r2SCAN+U+rVV10 gives Fe₂TlI₈ in C2/m, monoclinic a thallium 6s occupation number per atom of 1.6, a normalized first moment of the occupied Tl 6s projected density of states about the VBM of -5.01 eV, a thallium 6p occupation number per atom of 1.4, an iron 3d occupation number per atom of 6.1, a normalized first moment of the occupied Fe 3d projected density of states about the VBM of -5.76 eV and an iodine 5p occupation number per atom of 5.3.
r2SCAN meta-GGA predicts that Co₃LaSiB in P6/mmm, hexagonal has a lanthanum 5d occupation number per atom of 2.5, a mean energy of the filled lanthanum 5d states measured from the Fermi level of -3.17 eV, a lanthanum 4f occupation number per atom of 0.3, a mean energy of the filled lanthanum 4f states measured from the Fermi level of -1.89 eV, a cobalt 3d occupation number per atom of 7.9 and a mean energy of the filled cobalt 3d states measured from the Fermi level of -1.88 eV.
r2SCAN meta-GGA predicts that Ca2ScZn3 in Cmmm has a scandium 3d occupation number per atom of 2.2, a mean energy of the filled scandium 3d states measured from the Fermi level of -1.39 eV, a zinc 3d occupation number per atom of 10 and a mean energy of the filled zinc 3d states measured from the Fermi level of -7.20 eV.
r2SCAN meta-GGA predicts that Cu2ZrTe2Se in C2/m has a copper 3d occupation number per atom of 9.8, a normalized first moment of the occupied Cu 3d projected density of states about the VBM of -2.93 eV, a zirconium 4d occupation number per atom of 2.9, a normalized first moment of the occupied Zr 4d projected density of states about the VBM of -3.18 eV, a tellurium 5s occupation number per atom of 1.8 and a normalized first moment of the occupied Te 5s projected density of states about the VBM of -11.73 eV.